DFT results

* MoO3-II (P21/m), Ni on Mo's site: HSE06 zero phonon line (electron capture at charge 0) 1.80 eV, relaxation energy (electron capture at charge 0) 1.35 eV, mean phonon energy (electron capture at charge 0) 79 meV, lower bound on the Huang Rhys factor (electron capture at charge 0) 17.1, classical barrier to nonradiative capture (electron capture at charge 0) 0.04 eV
* zinc blende ZnTe, W in an interstitial position (Wᵢ): DD-RSH-CAM zero phonon line (electron capture at charge +2) 1.68 eV, relaxation energy (electron capture at charge +2) 0.18 eV, mean phonon energy (electron capture at charge +2) 20 meV, lower bound on the Huang Rhys factor (electron capture at charge +2) 9.3, classical barrier to nonradiative capture (electron capture at charge +2) 3.06 eV, emission peak if radiative (electron capture at charge +2) 1.49 eV
* BaTiO3 (Amm2), N on O's site, site 4e at 0.5 0.24 0.27: r2SCAN with HSE06 band edges (remark: By its imaginary polar vibration the perfect crystal would distort at 0 K, and these numbers are for the undistorted form) zero phonon line (electron capture at charge 0) 2.14 eV, relaxation energy (electron capture at charge 0) 1.08 eV, mean phonon energy (electron capture at charge 0) 56 meV, lower bound on the Huang Rhys factor (electron capture at charge 0) 19.1, classical barrier to nonradiative capture (electron capture at charge 0) 0.26 eV, emission peak if radiative (electron capture at charge 0) 1.06 eV
* HfTi3O8 (P-1), Cr on Hf's site: r2SCAN with HSE06 band edges zero phonon line (electron capture at charge 0) 2.12 eV, relaxation energy (electron capture at charge 0) 1.17 eV, mean phonon energy (electron capture at charge 0) 54 meV, lower bound on the Huang Rhys factor (electron capture at charge 0) 21.6, classical barrier to nonradiative capture (electron capture at charge 0) 0.19 eV, emission peak if radiative (electron capture at charge 0) 0.94 eV
* tetragonal Al₂TeSe₂ (I4₁md, tetragonal), F atom occupying a Te lattice site (FTe): r2SCAN+rVV10 with HSE06 band edges zero phonon line (electron capture at charge +1) 1.74 eV, relaxation energy (electron capture at charge +1) 1.00 eV, mean phonon energy (electron capture at charge +1) 16 meV, lower bound on the Huang Rhys factor (electron capture at charge +1) 61.2, classical barrier to nonradiative capture (electron capture at charge +1) 0.14 eV, emission peak if radiative (electron capture at charge +1) 0.74 eV
* tetragonal SrMg₃TiN₄ (I4₁/a, tetragonal), O atom occupying a N lattice site (ON), 16f site at (0.08, 0.08, 0.94): r2SCAN with HSE06 band edges (remark: further charges may be stable) zero phonon line (hole capture at charge 0) 2.89 eV, relaxation energy (hole capture at charge 0) 0.85 eV, mean phonon energy (hole capture at charge 0) 62 meV, lower bound on the Huang Rhys factor (hole capture at charge 0) 13.9, classical barrier to nonradiative capture (hole capture at charge 0) 1.22 eV, emission peak if radiative (hole capture at charge 0) 2.04 eV
* cubic ordered Ga₀.₂₅Al₀.₇₅P (P-43m, cubic), Ga monovacancy (VGa): HSE06 zero phonon line (hole capture at charge -2) 1.25 eV, relaxation energy (hole capture at charge -2) 0.26 eV, mean phonon energy (hole capture at charge -2) 31 meV, lower bound on the Huang Rhys factor (hole capture at charge -2) 8.3, classical barrier to nonradiative capture (hole capture at charge -2) 0.95 eV, emission peak if radiative (hole capture at charge -2) 0.99 eV
* Cs3Al2Sb3 (P21/m), interstitial Sb: r2SCAN+rVV10 with HSE06 band edges zero phonon line (hole capture at charge 0) 0.64 eV, relaxation energy (hole capture at charge 0) 0.24 eV, mean phonon energy (hole capture at charge 0) 16 meV, lower bound on the Huang Rhys factor (hole capture at charge 0) 14.6, classical barrier to nonradiative capture (hole capture at charge 0) 0.16 eV, emission peak if radiative (hole capture at charge 0) 0.40 eV
* monoclinic BaAlNbO₅ (C2/c, monoclinic), Ti atom occupying a Nb lattice site (TiNb): r2SCAN with HSE06 band edges (remark: further charges may be stable) zero phonon line (electron capture at charge 0) 3.30 eV, relaxation energy (electron capture at charge 0) 1.23 eV, mean phonon energy (electron capture at charge 0) 61 meV, lower bound on the Huang Rhys factor (electron capture at charge 0) 20.1, classical barrier to nonradiative capture (electron capture at charge 0) 0.88 eV, emission peak if radiative (electron capture at charge 0) 2.07 eV
* monoclinic PdSe₂O₅ (C2/c, monoclinic), Cu in an interstitial position (Cuᵢ): r2SCAN+rVV10 with HSE06 band edges (remark: further charges may be stable) zero phonon line (hole capture at charge 0) 2.01 eV, relaxation energy (hole capture at charge 0) 0.57 eV, mean phonon energy (hole capture at charge 0) 60 meV, lower bound on the Huang Rhys factor (hole capture at charge 0) 9.5, classical barrier to nonradiative capture (hole capture at charge 0) 0.92 eV, emission peak if radiative (hole capture at charge 0) 1.44 eV
* ilmenite-type calcium tin oxide, Ca-on-Sn antisite (CaSn): r2SCAN with HSE06 band edges (remark: further charges may be stable) zero phonon line (electron capture at charge -1) 2.68 eV, relaxation energy (electron capture at charge -1) 1.18 eV, mean phonon energy (electron capture at charge -1) 55 meV, lower bound on the Huang Rhys factor (electron capture at charge -1) 21.3, classical barrier to nonradiative capture (electron capture at charge -1) 0.47 eV, emission peak if radiative (electron capture at charge -1) 1.50 eV
* trigonal Mg₂Al₂S₅ (P-3m1, trigonal), Mg-on-Al antisite (MgAl): r2SCAN+rVV10 with HSE06 band edges (remark: further charges may be stable) zero phonon line (electron capture at charge 0) 2.19 eV, relaxation energy (electron capture at charge 0) 0.61 eV, mean phonon energy (electron capture at charge 0) 40 meV, lower bound on the Huang Rhys factor (electron capture at charge 0) 15.3, classical barrier to nonradiative capture (electron capture at charge 0) 1.03 eV, emission peak if radiative (electron capture at charge 0) 1.58 eV
* orthorhombic CuBSe₂ (Pna2₁, orthorhombic), Mg atom occupying a Cu lattice site (MgCu): r2SCAN with HSE06 band edges zero phonon line (hole capture at charge -1) 1.64 eV, relaxation energy (hole capture at charge -1) 0.32 eV, mean phonon energy (hole capture at charge -1) 32 meV, classical barrier to nonradiative capture (hole capture at charge -1) 1.36 eV, emission peak if radiative (hole capture at charge -1) 1.32 eV, emission width at 300 K (hole capture at charge -1) 0.32 eV
* rhombohedral Al₃O₃N (R-3m, rhombohedral), Gd atom occupying an Al lattice site (GdAl), Wyckoff position 6c at (0, 0, 0.37): r2SCAN with HSE06 band edges zero phonon line (electron capture at charge +1) 4.79 eV, relaxation energy (electron capture at charge +1) 1.32 eV, mean phonon energy (electron capture at charge +1) 78 meV, lower bound on the Huang Rhys factor (electron capture at charge +1) 16.9, classical barrier to nonradiative capture (electron capture at charge +1) 2.26 eV, emission peak if radiative (electron capture at charge +1) 3.46 eV
* rhombohedral SrLaAsSe (R3m, rhombohedral), As monovacancy (VAs): r2SCAN+rVV10 with HSE06 band edges (remark: further charges may be stable) zero phonon line (electron capture at charge +3) 1.11 eV, relaxation energy (electron capture at charge +3) 0.35 eV, mean phonon energy (electron capture at charge +3) 16 meV, lower bound on the Huang Rhys factor (electron capture at charge +3) 21.6, classical barrier to nonradiative capture (electron capture at charge +3) 0.41 eV, emission peak if radiative (electron capture at charge +3) 0.76 eV
* Ge(SO3)2 (P21/c), C on O's site, site 4e at 0.28 0.17 0.97: r2SCAN with HSE06 band edges zero phonon line (electron capture at charge +1) 2.54 eV, relaxation energy (electron capture at charge +1) 1.08 eV, mean phonon energy (electron capture at charge +1) 75 meV, classical barrier to nonradiative capture (electron capture at charge +1) 0.49 eV, emission peak if radiative (electron capture at charge +1) 1.46 eV, emission width at 300 K (electron capture at charge +1) 0.71 eV
* Ge2SiS4 (P21/c), interstitial Si: r2SCAN+rVV10 with HSE06 band edges (remark: further charges may be stable) zero phonon line (hole capture at charge -2) 1.66 eV, relaxation energy (hole capture at charge -2) 0.37 eV, mean phonon energy (hole capture at charge -2) 23 meV, lower bound on the Huang Rhys factor (hole capture at charge -2) 15.8, classical barrier to nonradiative capture (hole capture at charge -2) 1.13 eV, emission peak if radiative (hole capture at charge -2) 1.29 eV
* cubic indium(III) phosphide (F-43m, cubic), O atom occupying a P lattice site (OP): r2SCAN+rVV10 with HSE06 band edges zero phonon line (hole capture at charge 0) 0.99 eV, relaxation energy (hole capture at charge 0) 0.18 eV, mean phonon energy (hole capture at charge 0) 25 meV, lower bound on the Huang Rhys factor (hole capture at charge 0) 7.2, classical barrier to nonradiative capture (hole capture at charge 0) 0.90 eV, emission peak if radiative (hole capture at charge 0) 0.81 eV
* rhombohedral SnS₂ (tin(IV) sulfide) (R-3m, rhombohedral), Sb atom occupying a Sn lattice site (SbSn), position 3a, x/a = 0, y/b = 0, z/c = 0: r2SCAN+rVV10 with HSE06 band edges zero phonon line (hole capture at charge 0) 1.44 eV, relaxation energy (hole capture at charge 0) 0.36 eV, mean phonon energy (hole capture at charge 0) 32 meV, lower bound on the Huang Rhys factor (hole capture at charge 0) 11.0, classical barrier to nonradiative capture (hole capture at charge 0) 0.83 eV, emission peak if radiative (hole capture at charge 0) 1.08 eV
* rhombohedral Ga₃O₃(PO₄) (R3m, rhombohedral), F atom occupying an O lattice site (FO), 9b (0.21, 0.79, 0.77): r2SCAN with HSE06 band edges zero phonon line (hole capture at charge 0) 4.86 eV, relaxation energy (hole capture at charge 0) 1.81 eV, mean phonon energy (hole capture at charge 0) 57 meV, lower bound on the Huang Rhys factor (hole capture at charge 0) 31.9, classical barrier to nonradiative capture (hole capture at charge 0) 1.28 eV, emission peak if radiative (hole capture at charge 0) 3.04 eV
* triclinic ordered Hf₀.₅Ti₀.₅O₂ (P-1, triclinic), vanadium atom occupying a Hf lattice site: HSE06 (remark: further charges may be stable) zero phonon line (hole capture at charge -1) 2.52 eV, relaxation energy (hole capture at charge -1) 1.00 eV, mean phonon energy (hole capture at charge -1) 78 meV, lower bound on the Huang Rhys factor (hole capture at charge -1) 12.9, classical barrier to nonradiative capture (hole capture at charge -1) 0.58 eV, emission peak if radiative (hole capture at charge -1) 1.53 eV
* orthorhombic SiSeS (Cmmm, orthorhombic), N atom occupying a S lattice site (NS): r2SCAN+rVV10 with HSE06 band edges (remark: further charges may be stable) zero phonon line (electron capture at charge 0) 1.76 eV, relaxation energy (electron capture at charge 0) 0.29 eV, mean phonon energy (electron capture at charge 0) 80 meV, classical barrier to nonradiative capture (electron capture at charge 0) 1.84 eV, emission peak if radiative (electron capture at charge 0) 1.47 eV, emission width at 300 K (electron capture at charge 0) 0.38 eV
* tetragonal yttrium oxyfluoride, C atom occupying an O lattice site (CO): r2SCAN with HSE06 band edges zero phonon line (electron capture at charge +2) 3.56 eV, relaxation energy (electron capture at charge +2) 1.35 eV, mean phonon energy (electron capture at charge +2) 73 meV, lower bound on the Huang Rhys factor (electron capture at charge +2) 18.5, classical barrier to nonradiative capture (electron capture at charge +2) 0.91 eV, emission peak if radiative (electron capture at charge +2) 2.21 eV
* triclinic Ba(AsF₆)₂ (barium hexafluoroarsenate) (P1, triclinic), Ge atom occupying an As lattice site (GeAs), position 1a, x/a = 0.9, y/b = 0.67, z/c = 0.74: r2SCAN+rVV10 with HSE06 band edges (remark: further charges may be stable) zero phonon line (electron capture at charge 0) 5.48 eV, relaxation energy (electron capture at charge 0) 2.73 eV, mean phonon energy (electron capture at charge 0) 52 meV, lower bound on the Huang Rhys factor (electron capture at charge 0) 52.2, classical barrier to nonradiative capture (electron capture at charge 0) 0.69 eV, emission peak if radiative (electron capture at charge 0) 2.75 eV
* orthorhombic ordered CdSe₀.₂₅S₀.₇₅ (Pmn2₁, orthorhombic), native Se interstitial (Seᵢ): r2SCAN+rVV10 with HSE06 band edges zero phonon line (electron capture at charge +1) 1.43 eV, relaxation energy (electron capture at charge +1) 0.41 eV, emission peak if radiative (electron capture at charge +1) 1.02 eV, emission width at 300 K (electron capture at charge +1) 0.35 eV
* 2H-gallium(III) arsenide, Ga-on-As antisite (GaAs): r2SCAN with HSE06 band edges zero phonon line (hole capture at charge -2) 0.72 eV, relaxation energy (hole capture at charge -2) 0.14 eV, mean phonon energy (hole capture at charge -2) 25 meV, lower bound on the Huang Rhys factor (hole capture at charge -2) 5.8, classical barrier to nonradiative capture (hole capture at charge -2) 0.58 eV, emission peak if radiative (hole capture at charge -2) 0.58 eV
* Mg2Mo3O8 (P63mc), Mo vacancy: r2SCAN with HSE06 band edges zero phonon line (hole capture at charge -1) 1.72 eV, relaxation energy (hole capture at charge -1) 0.60 eV, mean phonon energy (hole capture at charge -1) 56 meV, lower bound on the Huang Rhys factor (hole capture at charge -1) 10.7, classical barrier to nonradiative capture (hole capture at charge -1) 0.53 eV, emission peak if radiative (hole capture at charge -1) 1.12 eV
* BaSc2Si3O10 (P21/m), Ba on Sc's site: r2SCAN with HSE06 band edges (remark: further charges may be stable) zero phonon line (electron capture at charge 0) 5.22 eV, relaxation energy (electron capture at charge 0) 1.45 eV, mean phonon energy (electron capture at charge 0) 75 meV, lower bound on the Huang Rhys factor (electron capture at charge 0) 19.2, classical barrier to nonradiative capture (electron capture at charge 0) 2.46 eV, emission peak if radiative (electron capture at charge 0) 3.77 eV
* 4H-silicon carbide, Ru in an interstitial position (Ruᵢ): DD-RSH-CAM zero phonon line (hole capture at charge +1) 2.24 eV, relaxation energy (hole capture at charge +1) 0.38 eV, mean phonon energy (hole capture at charge +1) 95 meV, lower bound on the Huang Rhys factor (hole capture at charge +1) 4.0, classical barrier to nonradiative capture (hole capture at charge +1) 2.26 eV, emission peak if radiative (hole capture at charge +1) 1.86 eV
* Ge4SeS3 (P-1), F on S's site, site 2i at 0.3 0.81 0.85: r2SCAN+rVV10 with HSE06 band edges zero phonon line (electron capture at charge 0) 0.87 eV, relaxation energy (electron capture at charge 0) 0.23 eV, mean phonon energy (electron capture at charge 0) 21 meV, lower bound on the Huang Rhys factor (electron capture at charge 0) 11.2, classical barrier to nonradiative capture (electron capture at charge 0) 0.44 eV, emission peak if radiative (electron capture at charge 0) 0.64 eV
* triclinic Cd₂B₂O₅ (cadmium pyroborate) (P-1, triclinic), Cd monovacancy (VCd), atomic position 2i: 0.23, 0.35, 0.09: r2SCAN with HSE06 band edges (remark: further charges may be stable) zero phonon line (electron capture at charge -1) 2.39 eV, relaxation energy (electron capture at charge -1) 1.21 eV, mean phonon energy (electron capture at charge -1) 82 meV, lower bound on the Huang Rhys factor (electron capture at charge -1) 14.8, classical barrier to nonradiative capture (electron capture at charge -1) 0.29 eV, emission peak if radiative (electron capture at charge -1) 1.18 eV
* CuNiSbS3 (P212121), Ni on Cu's site: r2SCAN with HSE06 band edges zero phonon line (electron capture at charge +1) 0.71 eV, relaxation energy (electron capture at charge +1) 0.08 eV, emission peak if radiative (electron capture at charge +1) 0.63 eV, emission width at 300 K (electron capture at charge +1) 0.15 eV